DFT results

Formula, Space group, System, Method, Lowest optical phonon at the zone centre (negative if imaginary) [cm⁻¹]
AlTiSr2O6, #225, -, MACE-MPA-0 (machine-learned potential), 125.3
Cu3Sn4, C2/m, +3.38% shear strain between [100] and [010], r²SCAN, 66.86